DFT results

Li2AgSb (space group F-43m) was studied in HSE06, where its volume of the conventional unit cell equals 289.4 Å³ and its number of formula units Z equals 4.

Within HSE06, trigonal Be3Hg3Se4Te2 (space group P3m1) is found to have a cell volume of 296.8 Å³, a number of atoms in the cell of 12 and a volume per atom of 24.73 Å³.

Within r²SCAN, rhombohedral TaLiS2 (space group R3m) is found to have a conventional cell volume (hexagonal axes) of 188.3 Å³ and a number of atoms in the cell of 12.

Within r2SCAN+rVV10, orthorhombic Sn2SrCl6 (space group Pnma) is found to have a unit cell volume of 917.6 Å³ and a number of atoms in the cell of 36.

Within mBEEF, monoclinic NbTaHfC2 (space group C2) is found to have a volume of the conventional unit cell (10 atoms) of 135.0 Å³ and a volume per atom of 13.50 Å³.

triclinic LiI2 (space group P-1) was studied in r²SCAN, where its unit cell volume (Z = 2) equals 229.1 Å³.

Within r²SCAN, monoclinic AlGaCd2Ca (space group C2) is found to have a conventional cell volume of 222.8 Å³, a number of atoms in the cell of 10 and a volume per atom of 22.28 Å³.

Within PBEsol, trigonal TiNbCN (space group P3m1) is found to have a unit cell volume (4 atoms) of 42.52 Å³ and a volume per atom of 10.63 Å³.

Within r2SCAN+rVV10, monoclinic YBeBO5H2 (space group P2_1) is found to have a cell volume V of 329.2 Å³ and a number of atoms in the cell of 40.

monoclinic Lu4SO7 (space group Cm) was studied in MACE-MPA-0+D3(BJ) (machine-learned potential), where its cell volume V equals 314.8 Å³ and its number of atoms in the cell equals 24.

C10H14AuF3N5O2P (space group P-1) was studied in r2SCAN+rVV10, where its cell volume equals 738.7 Å³, its number of formula units Z equals 2 and its volume per atom equals 10.26 Å³.

Within r²SCAN, rhombohedral TaLaBa2O6 (space group R-3) is found to have a cell volume (hexagonal axes) of 485.9 Å³ and a number of atoms in the cell of 30.

Within SevenNet-l3i5 (machine-learned potential), LiSr2NS (space group P4/mmm) is found to have a volume of the conventional unit cell (Z = 1) of 106.8 Å³.

Within HSE06, Sc5SiS4 (space group I4/m) is found to have a unit cell volume of 362.0 Å³ and a number of formula units Z of 2.

rhombohedral cadmium diiodide (space group R3m) was studied in r2SCAN+rVV10, where its unit cell volume (hexagonal axes) equals 1938 Å³ and its number of atoms in the cell equals 54.

rhombohedral RuMoCr2 (space group R-3m) was studied in HSE06, where its unit cell volume (hexagonal axes, 12 atoms) equals 155.0 Å³ and its volume per atom equals 12.92 Å³.